Simulation summary

r²SCAN run on LaRu3Si2 in P6/mmm, (11-21) surface, ending in half a plane of Ru over LaRu2Si2 finished: outward displacement of the outermost Ru atoms relative to the slab centre = -0.99 angstrom
r²SCAN run on tetragonal SrHBr in #129, evaluated at temperature T = 300 K finished: wavenumber below which modes carry 50% of the heat in a polycrystal with 100 nm grains = 81 1/cm, wavenumber below which modes carry 90% of the heat in a polycrystal with 100 nm grains = 115 1/cm